First-principles data

According to GGA-PBEsol, Au$_2$CoSc$_3$ (P4/mmm, no. 123) has a conventional cell volume (6 atoms) of 104.8 Å³ and a volume per atom of 17.47 Å³.